[r2SCAN] Rb2AgGaF6 (Fm-3m): volume of the unit cell (Z = 4) = 636.8 Å³, volume per atom = 15.92 Å³
[r2SCAN] PbOsF6 (R-3m): volume of the conventional unit cell (hexagonal axes, 24 atoms) = 329.6 Å³
[HSE06] AuSnBi (P3m1): unit cell volume (Z = 1) = 80.54 Å³
[PET-OMat-S (machine-learned potential)] CuGaS2 (P3m1): conventional cell volume (4 atoms) = 77.49 Å³
[r2SCAN] CoRhAs6 (C2/m): conventional cell volume (32 atoms) = 583.4 Å³, volume per atom = 18.23 Å³
[r2SCAN] Ti5Co4Pt (P4/mmm): unit cell volume = 138.3 Å³, number of atoms in the cell = 10, volume per atom = 13.83 Å³
[PBE] Sc2InGaN4 (Cmmm): unit cell volume = 185.0 Å³, number of atoms in the cell = 16
[PBEsol] NiPdPt6Ge4 (Pm) (remark: doubtful: it relaxed to a cell whose proportions differ from the given one's by over 8%): conventional cell volume = 179.6 Å³, number of formula units Z = 1
[r2SCAN+D4] Sb3TeSe2 (P-3m1): unit-cell volume = 356.5 Å³, number of formula units Z = 2
[SCAN+rVV10] Ga4N3P (Cm): unit cell volume = 213.0 Å³, number of formula units Z = 2
[PET-MAD-S 1.6 (machine-learned potential)] Sn (P6/mmm): unit cell volume = 27.45 Å³, number of atoms in the cell = 1
[r2SCAN] GaP2 (Cmc21): unit-cell volume = 506.9 Å³, number of formula units Z = 8